r2SCAN+rVV10 predicts that InAlTe3 (space group Cc) (at 600 K) has a frequency below which heat is carried in 100 nm grains (50%) of 29 cm-1 and a frequency below which heat is carried in 100 nm grains (90%) of 62 cm-1.
r2SCAN+rVV10 gives CeTeCl (space group P4/nmm, No. 129) (calculated at 300 K) a frequency below which heat is carried in 100 nm grains (50%) of 77 cm-1 and a frequency below which heat is carried in 100 nm grains (90%) of 190 cm-1.
r2SCAN+rVV10 predicts that CdSbP (space group C2, No. 5) (calculated at 600 K) has a frequency below which heat is carried in 100 nm grains (50%) of 36 cm-1 and a frequency below which heat is carried in 100 nm grains (90%) of 82 cm-1.
r2SCAN+rVV10 predicts that AlSiSe3 (space group P-31m) (at 300 K) has a frequency below which heat is carried in 100 nm grains (50%) of 66 cm-1 and a frequency below which heat is carried in 100 nm grains (90%) of 123 cm-1.
r2SCAN+rVV10 gives Bi2MgF12 (space group P-1, No. 2) (calculated at 300 K) a frequency below which heat is carried in 100 nm grains (50%) of 42 cm-1 and a frequency below which heat is carried in 100 nm grains (90%) of 184 cm-1.
DFT-r2SCAN gives BaGa2Ge2O8 (space group P2_1/c, No. 14) (calculated at 300 K) a frequency below which heat is carried in 100 nm grains (50%) of 44 cm-1 and a frequency below which heat is carried in 100 nm grains (90%) of 159 cm-1.
r2SCAN+U predicts that Cu2ScCrO4 (space group P-3m1, No. 164) (calculated at 300 K) has a frequency below which heat is carried in 100 nm grains (50%) of 145 cm-1 and a frequency below which heat is carried in 100 nm grains (90%) of 306 cm-1.
DFT-r2SCAN gives Ba2TaN3 (space group C2/c, No. 15) (calculated at 600 K) a frequency below which heat is carried in 100 nm grains (50%) of 47 cm-1 and a frequency below which heat is carried in 100 nm grains (90%) of 713 cm-1.
DFT-r2SCAN gives Ca2ZnHfS5 (space group Cmc2_1, No. 36) (calculated at 300 K) a frequency below which heat is carried in 100 nm grains (50%) of 57 cm-1 and a frequency below which heat is carried in 100 nm grains (90%) of 155 cm-1.
r2SCAN+rVV10 gives CaAl4Te7 (space group Pmn2_1, No. 31) (calculated at 600 K) a frequency below which heat is carried in 100 nm grains (50%) of 31 cm-1 and a frequency below which heat is carried in 100 nm grains (90%) of 90 cm-1.
DFT-r2SCAN gives BiZnO3 (space group R3, No. 146) (calculated at 300 K) a frequency below which heat is carried in 100 nm grains (50%) of 45 cm-1 and a frequency below which heat is carried in 100 nm grains (90%) of 206 cm-1.
r2SCAN+U predicts that CoGaAlO4 (space group P4_122, No. 91) (calculated at 600 K) has a frequency below which heat is carried in 100 nm grains (50%) of 90 cm-1 and a frequency below which heat is carried in 100 nm grains (90%) of 198 cm-1.
DFT-r2SCAN gives Mg4TiN4 (space group P-1, No. 2) (calculated at 600 K) a frequency below which heat is carried in 100 nm grains (50%) of 127 cm-1 and a frequency below which heat is carried in 100 nm grains (90%) of 303 cm-1.
DFT-r2SCAN gives SrGeOS (space group Pbcm, No. 57) (calculated at 300 K) a frequency below which heat is carried in 100 nm grains (50%) of 64 cm-1 and a frequency below which heat is carried in 100 nm grains (90%) of 169 cm-1.
DFT-r2SCAN predicts that LiPr2(CN2)2F3 (space group C2/c, No. 15) (calculated at 300 K) has a frequency below which heat is carried in 100 nm grains (50%) of 64 cm-1 and a frequency below which heat is carried in 100 nm grains (90%) of 158 cm-1.
DFT-r2SCAN predicts that YbBi2O4Br (space group P4/mmm, No. 123) (calculated at 600 K) has a frequency below which heat is carried in 100 nm grains (50%) of 67 cm-1 and a frequency below which heat is carried in 100 nm grains (90%) of 334 cm-1.
DFT-r2SCAN predicts that Ba3Y2F12 (space group P4/mbm, No. 127) (calculated at 300 K) has a frequency below which heat is carried in 100 nm grains (50%) of 53 cm-1 and a frequency below which heat is carried in 100 nm grains (90%) of 362 cm-1.
r2SCAN+rVV10 gives MnIn2Se3S (space group P1) (at 300 K) a frequency below which heat is carried in 100 nm grains (50%) of 39 cm-1 and a frequency below which heat is carried in 100 nm grains (90%) of 71 cm-1.
r2SCAN+U predicts that Rb2Ni(H2P2O7)2·2H2O (space group P-1, No. 2) (calculated at 300 K) has a frequency below which heat is carried in 100 nm grains (50%) of 39 cm-1 and a frequency below which heat is carried in 100 nm grains (90%) of 256 cm-1.
DFT-r2SCAN predicts that Gd7LuO12 (space group I2_12_12_1, No. 24) (calculated at 300 K) has a frequency below which heat is carried in 100 nm grains (50%) of 63 cm-1 and a frequency below which heat is carried in 100 nm grains (90%) of 138 cm-1.
DFT-r2SCAN predicts that KGd2CuS4 (space group Cmcm, No. 63) (calculated at 600 K) has a frequency below which heat is carried in 100 nm grains (50%) of 51 cm-1 and a frequency below which heat is carried in 100 nm grains (90%) of 99 cm-1.
DFT-r2SCAN predicts that half-Heusler LiZnAs (space group F-43m) (at 300 K) has a frequency below which heat is carried in 100 nm grains (50%) of 80 cm-1 and a frequency below which heat is carried in 100 nm grains (90%) of 127 cm-1.
DFT-r2SCAN gives high-temperature monoclinic bismuth phosphate (calculated at 300 K) a frequency below which heat is carried in 100 nm grains (50%) of 63 cm-1 and a frequency below which heat is carried in 100 nm grains (90%) of 321 cm-1.
DFT-r2SCAN predicts that ilmenite lithium niobate (calculated at 300 K) has a frequency below which heat is carried in 100 nm grains (50%) of 86 cm-1 and a frequency below which heat is carried in 100 nm grains (90%) of 350 cm-1.